Calculated properties

formula & space group & system & theory & remark & result \\
\hline
FePt3Pd12 & P4/mmm & - & r2SCAN & - & density of states within about 0.4 eV of the Fermi level 1.192 states/eV per atom; spin polarisation near the Fermi level -20.85 %; largest spin moment on one atom 3.501 μB \\
BiScS3 & P2_1/m & bismuth antisite on the sulfur site, crystallographic site 2e, x/a = 0.73, y/b = 0.25, z/c = 0.97 & r²SCAN+rVV10 with HSE06 band edges & further charges may be stable & zero phonon line (electron capture at charge 0) 0.97 eV; relaxation energy (electron capture at charge 0) 0.34 eV; mean phonon energy (electron capture at charge 0) 27 meV; lower bound on the Huang Rhys factor (electron capture at charge 0) 12.6; classical barrier to nonradiative capture (electron capture at charge 0) 0.30 eV; emission peak if radiative (electron capture at charge 0) 0.63 eV \\
KGaSe2 & I-4m2 & - & r2SCAN & - & calculated Kane energy of the transition across the least direct gap 1.99 eV \\
Y5RuSb2 & Pnma & - & r²SCAN+rVV10 & - & electrons per atom (filled shells, Sb 5p) 3.9; band centre from the Fermi level (filled shells, Sb 5p) -3.12 eV \\
MoPt3Cu2 & P4/mmm & +0.5% biaxial strain in the (001) plane & r2SCAN & - & density of states within about 0.2 eV of the Fermi level 0.575 states/eV per atom; energy relative to the unstrained cell 0.643 meV/atom; mean in-plane stress, positive in tension 1.268 GPa \\
Na2CdSnS4 & I-4 & - & HSE06 & - & electronic permittivity 4.11; refractive index 2.03; birefringence 0.012; reflectance below the gap 0.115; electronic polarisability 25.1 Å³ per formula unit \\
Hf2CoCu & P21/m & - & r2SCAN & - & volume 16.2 Å³/atom \\
Sb2TeSe2(0001) on a GaAs(111)B substrate & - & - & r²SCAN+rVV10 & - & work of separation 0.337 J/m²; shortest distance across 2.67 Å \\
Pd5Cu3 & P4/mmm & shear strain of +1.5% between the [100] and [001] directions & HSE06 & - & density of states within about 0.2 eV of the Fermi level 0.414 states/eV per atom; energy relative to the unstrained cell 0.836 meV/atom; shear stress 1.297 GPa \\
Sr2ZnBiAs & Cmc2_1 & - & r²SCAN+rVV10 & without LO-TO splitting & highest zone-center phonon frequency 227 cm-1 \\
La3Rh2PdSn3 & P-62m & - & r2SCAN & - & field gradient Vzz (Pd) 0.53 ×10²¹ V/m²; field gradient's asymmetry (Pd) 0.00; quadrupole coupling size (Pd) 8.44 MHz; highest NQR line (Pd) 2.53 MHz; field gradient Vzz (Sn) 11.1 ×10²¹ V/m²; field gradient's asymmetry (Sn) 0.22 \\
SrGa4 & I4/mmm & - & r2SCAN & - & states at the Fermi level 0.18 per eV per atom \\
Y4S3O4 & Amm2 & - & PBEsol & - & transverse speed of sound in a polycrystal 3.190 km/s; elastic Debye temperature 417.1 K \\
Nb6AlTe & Pm-3 & - & PBEsol with spin–orbit coupling & - & superconducting gap 3.9 meV; gap spread 36 %; London penetration depth 110 nm; coherence length 4.1 nm; Sommerfeld coefficient with phonon enhancement 72 mJ/(K² mol of formula units); states of both spins at Fermi level 1.62 per eV per atom \\
CaS2 & Immm & - & LDA & - & volume 21.6 Å³/atom \\
La2RhPdB2N2 & C2 & - & HSE06 & - & calculated band gap 0.00 eV \\